Simulation summary

formula, space group, system, theory, remark, result
LaBi3Te6, P21/m, interstitial H, r2SCAN+rVV10 with HSE06 band edges, -, transition level above valence band (+1/-1) 0.67 eV; transition level below conduction band (+1/-1) 0.45 eV
AgInGeTe4, I-4, In on Ge's site, r2SCAN+rVV10 with HSE06 band edges, -, transition level above valence band (0/-1) 0.03 eV; transition level below conduction band (0/-1) 1.32 eV
monoclinic ordered Hg0.5Zn0.5S, Cm, "N_S defect, site 2a at 0.93 0 0.32", hybrid DFT (HSE06), -, transition level above valence band (+3/+2) 0.17 eV; transition level below conduction band (+3/+2) 1.35 eV
rhombohedral AlZnPSe, R3m, Fe_Zn defect, hybrid DFT (HSE06), -, transition level above valence band (+1/0) 0.26 eV; transition level below conduction band (+1/0) 2.65 eV; transition level above valence band (0/-1) 2.53 eV; transition level below conduction band (0/-1) 0.38 eV
Cu2InAlS4, I-4, Sn on In's site, r2SCAN with HSE06 band edges, -, transition level above valence band (+1/0) 1.32 eV; transition level below conduction band (+1/0) 0.74 eV; transition level above valence band (0/-1) 1.72 eV; transition level below conduction band (0/-1) 0.34 eV
beta-PbO, -, C_O defect, r2SCAN+rVV10 with HSE06 band edges, -, transition level above valence band (+4/+3) 0.57 eV; transition level below conduction band (+4/+3) 2.38 eV; transition level above valence band (-1/-2) 2.03 eV; transition level below conduction band (-1/-2) 0.93 eV
α-quartz SiO2, -, Mg_Si–Mg_Si pair, PBE0, Mg_Si–Mg_Si can rearrange into a lower defect, transition level above valence band (0/-1) 3.42 eV; transition level above valence band (-1/-2) 4.59 eV
orthorhombic WMg3N4, Pmn21, Mg_W defect, hybrid DFT (HSE06), -, transition level above valence band (+3/+2) 0.58 eV; transition level below conduction band (+3/+2) 4.25 eV; transition level above valence band (-1/-2) 2.46 eV; transition level below conduction band (-1/-2) 2.37 eV; transition level above valence band (-2/-3) 2.79 eV; transition level below conduction band (-2/-3) 2.04 eV
monoclinic HfAgKTe2Se, P21/m, N_Se defect, r2SCAN+rVV10 with HSE06 band edges, -, transition level above valence band (0/-1) 0.03 eV; transition level below conduction band (0/-1) 0.59 eV
m-ZrO2, -, Ge_Zr–Vac_Zr pair, PBE0, Ge_Zr–v_Zr(-4) may not be converged; Ge_Zr–v_Zr(-6) may not be converged, transition level above valence band (-4/-6) 4.74 eV
LiNbO3-type SnZnO3, R3c, F_O defect, hybrid DFT (HSE06), -, transition level above valence band (+1/0) 3.13 eV; transition level below conduction band (+1/0) 0.01 eV
delafossite AlCuO2, R-3m, Cu_Al defect, r2SCAN with HSE06 band edges, further charges may be stable, transition level above valence band (-1/-2) 3.09 eV; transition level below conduction band (-1/-2) 0.40 eV
C11H16Cl3N5Pd, P-1, "Se on Cl's site, site 2i at 0.05 0.89 0.79", hybrid DFT (HSE06), -, transition level above valence band (+1/0) 0.07 eV; transition level below conduction band (+1/0) 3.80 eV; transition level above valence band (0/-1) 2.23 eV; transition level below conduction band (0/-1) 1.63 eV
wurtzite ZnSe, P63mc, Br on Se's site, r2SCAN with HSE06 band edges, -, transition level above valence band (+1/0) 2.43 eV; transition level below conduction band (+1/0) 0.02 eV
orthorhombic BaSi2O2N2, Pbcn, Vac_Ba defect, DD-RSH-CAM, -, transition level above valence band (+2/0) 0.05 eV; transition level below conduction band (+2/0) 5.74 eV; transition level above valence band (0/-1) 0.62 eV; transition level below conduction band (0/-1) 5.16 eV; transition level above valence band (-1/-2) 1.36 eV; transition level below conduction band (-1/-2) 4.43 eV
tetragonal GaMg2CuSe4, I-42m, Zn_Cu defect, hybrid DFT (HSE06), further charges may be stable, transition level above valence band (+1/0) 2.18 eV; transition level below conduction band (+1/0) 0.03 eV